Calculated properties

## Ac1 Ga1 O5 Sr2 (space group I4/mcm)
r2SCAN results
mean electron effective mass: 0.38 electron masses

## Ag1 Al4 Ga1 S8 (space group P-42m), at T = 300 K
r2SCAN results
frequency below which heat is carried in 100 nm grains (50%): 106 cm-1
frequency below which heat is carried in 100 nm grains (90%): 310 cm-1

## Co2Ta9S6 (space group P-62m)
r2SCAN results
unscreened plasma energy of free electrons: 1.17 eV
least unscreened plasma energy over polarisations: 0.95 eV
lowest plasmon: 21.44 eV
sunlight absorbed by an opaque piece: 52 %
daylight through a 10 nm film: 27 %
width of hyperbolic range: 0.00 eV

## Ca2 Ge5 Ni3 (space group Ibam)
r2SCAN results
plasma frequency: 3.59 eV
rms Fermi velocity: 4.88 ×10⁵ m/s
resistivity times mean free path: 19.8 ×10⁻¹⁶ Ω m²
lowest plasma frequency: 3.36 eV
highest plasma frequency: 3.79 eV
resistivity times mean free path along best axis: 18.2 ×10⁻¹⁶ Ω m²

## Ba2 O6 Os1 Rb1 (space group P21/c)
r2SCAN results
site moments (Os): 0.41 μB

## RbAuSe (space group Pmma)
r²SCAN+rVV10 shifted to the HSE06 gap results
refractive index at long wavelengths: 2.39
electronic permittivity: 5.69
refractive index at 589 nm: 2.86
birefringence at long wavelengths: 0.763
birefringence at 589 nm: 1.664
onset of direct absorption at 1 per μm: 2.16 eV

## Pb3SiGe4 (space group Amm2)
r2SCAN results
volume: 29.0 Å³ per atom

## Tl2BaSn2Se4 (space group C2/m), 119Sn Mössbauer spectrum
r²SCAN+rVV10 results
isomer shift against CaSnO3 or SnO2 (Sn): 2.71 mm/s
quadrupole splitting (Sn): 0.82 mm/s
field gradient Vzz (Sn): -9.90 ×10²¹ V/m²
field gradient's asymmetry (Sn): 0.01

## NiAs-type NbS
r2SCAN results
plasma frequency: 6.36 eV
rms Fermi velocity: 5.87 ×10⁵ m/s
resistivity times mean free path: 7.90 ×10⁻¹⁶ Ω m²
lowest plasma frequency: 6.17 eV
highest plasma frequency: 6.45 eV
resistivity times mean free path along best axis: 7.62 ×10⁻¹⁶ Ω m²

## cristobalite-like BPO4, V_B
r²SCAN with HSE06 band edges results
remark: further charges may be stable
unpaired electrons (charge -1): 2
unpaired electrons (charge -2): 1
unpaired electrons (charge -3): 0.00

## Y3Sc4 (space group C2/m)
r2SCAN results
mean Bader basin volume (Y): 27.3 Å³
mean Bader basin volume (Sc): 28.9 Å³

## Pt1 S7 Sn3 Te1 (space group R3m)
Hartree-Fock results
volume: 25.0 Å³ per atom